Computed values

GGA-PBEsol run on AlInPSb (P-4m2, no. 115) finished: conventional cell volume = 216.2 Å³, number of atoms in the cell = 8
r²SCAN run on Ti2CuAl4 (R3m) finished: cell volume (hexagonal axes) = 328.0 Å³, number of atoms in the cell = 21, volume per atom = 15.62 Å³
r2SCAN+U+rVV10 run on MoVI6 (P4_2/m, no. 84) finished: volume of the unit cell (16 atoms) = 609.9 Å³
GGA-PBEsol run on cubic ScN finished: conventional cell volume = 89.02 Å³, number of formula units Z = 4
r2SCAN+rVV10 run on GdI3 (C2/m, no. 12) finished: unit cell volume (16 atoms) = 694.2 Å³
PBEsol+D3(BJ) run on Li2NaAsBr6 (R-3, no. 148) finished: unit-cell volume (hexagonal axes) = 742.0 Å³, number of formula units Z = 3, volume per atom = 24.73 Å³
GGA-PBE run on CoFeCaSb2 (I-4m2, no. 119) (remark: not the ground state) finished: conventional cell volume = 206.7 Å³, number of formula units Z = 2
LDA run on InAl3Se4 (P63mc) finished: unit cell volume = 400.3 Å³, number of atoms in the cell = 16
GGA-PBEsol run on Fe4PtNi3 (P4/mmm) finished: volume of the conventional unit cell (8 atoms) = 91.65 Å³
PBEsol+D3(BJ) run on LiNaCs2TeSe (I2_12_12_1, no. 24) finished: volume of the unit cell = 756.8 Å³, number of atoms in the cell = 24
vdW-DF2 run on CuP2 (P2_1/c, no. 14) (remark: it relaxed far from the starting structure) finished: volume of the conventional unit cell (Z = 4) = 225.5 Å³, volume per atom = 18.79 Å³
r²SCAN run on MgSn (Pm-3m) finished: unit cell volume (Z = 1) = 47.63 Å³, volume per atom = 23.81 Å³
GGA-PBE run on Co2FeMn (P4/mmm, no. 123) finished: cell volume = 46.62 Å³, number of formula units Z = 1
r2SCAN+rVV10 run on RbICl4 (I4/mcm, no. 140) finished: unit-cell volume = 759.4 Å³, number of atoms in the cell = 24, volume per atom = 31.64 Å³
GGA-PBE run on Ga5CoLu (P4/mmm, no. 123) finished: volume of the unit cell = 118.9 Å³, number of formula units Z = 1, volume per atom = 16.99 Å³
HSEsol run on alpha-Sb2O3 finished: unit cell volume = 1368 Å³, number of atoms in the cell = 80, volume per atom = 17.10 Å³